First-principles data

With r2SCAN, we obtain for Ba2RhAu3Sn4 (space group P-4m2) a DOS at the Fermi level (SOC included) of 0.55 per eV per atom.
Calculations on Au₆Zn₈In (space group R3̄, rhombohedral) with r2SCAN yield a DOS at the Fermi level (SOC included) of 0.30 per eV per atom.
Calculations on Ag₂Ga₂Bi (space group P4/mbm, tetragonal) with r2SCAN yield a DOS at the Fermi level (SOC included) of 0.37 per eV per atom.
With r2SCAN, we obtain for YScIr₂ (space group Fm3̄m, cubic) a DOS at the Fermi level (SOC included) of 0.29 per eV per atom and an E_coh with spin-orbit coupling of 6.13 eV per atom.
Calculations on Sr₅Bi₂ (space group C2/c, monoclinic) with r²SCAN+rVV10 yield a DOS at the Fermi level (SOC included) of 0.41 per eV per atom.
With r2SCAN, we obtain for Zr₂AsTe (space group P6₃/mmc, hexagonal) a DOS at the Fermi level (SOC included) of 0.42 per eV per atom.
With r2SCAN, we obtain for Ni2RhIr2 (space group C2/m) a DOS at the Fermi level (SOC included) of 1.18 per eV per atom and an E_coh with spin-orbit coupling of 5.43 eV per atom.
With r²SCAN+rVV10, we obtain for TaNbTe₄ (space group P1, triclinic) a DOS at the Fermi level (SOC included) of 0.35 per eV per atom.
With r2SCAN, we obtain for La2BiNF (space group I-4m2) a DOS at the Fermi level (SOC included) of 0.19 per eV per atom.
Calculations on Pd₂Te₃ (space group P3̄m1, trigonal) with r²SCAN+rVV10 yield a DOS at the Fermi level (SOC included) of 0.53 per eV per atom.
Calculations on TaFeNiRh (space group Pmmm, orthorhombic) with r2SCAN yield a DOS at the Fermi level (SOC included) of 0.34 per eV per atom and an E_coh with spin-orbit coupling of 5.81 eV per atom.
Calculations on Ca₂MgAg₃Sn₄ (space group P4̄m2, tetragonal) with r2SCAN yield a DOS at the Fermi level (SOC included) of 0.32 per eV per atom.
With r²SCAN+rVV10, we obtain for AgAuBr₃ (space group P1̄, triclinic) a DOS at the Fermi level (SOC included) of 0.23 per eV per atom.
With r2SCAN, we obtain for Hf2CuAuGa2 (space group P3m1) a DOS at the Fermi level (SOC included) of 0.24 per eV per atom.
With r²SCAN+rVV10, we obtain for Ba6As2NTe (space group P21/c) a DOS at the Fermi level (SOC included) of 0.23 per eV per atom.
Calculations on Sc₅Pt₂ (space group Ibam, orthorhombic) with r2SCAN yield a DOS at the Fermi level (SOC included) of 0.93 per eV per atom and an E_coh with spin-orbit coupling of 5.21 eV per atom.